Calculated properties

At the r2SCAN level, BaSbO3 (space group R3, rhombohedral) shows a volume of 17 Å³/atom.
At the SevenNet-0 (machine-learned potential) level, TaTiFe4 (space group F-43m) shows a longitudinal speed of sound in a polycrystal of 4.577 km/s, a transverse speed of sound in a polycrystal of 2.248 km/s and an elastic Debye temperature of 321.1 K.
According to PET-OMAD-S (machine-learned potential), SrLaAgS3 (space group C2/m) has a bulk modulus of 49 GPa.
According to r2SCAN, RhPtZnIn (space group F-43m, cubic) has a magnetisation of 0.030 T and a spin polarisation at Fermi level of 9 %.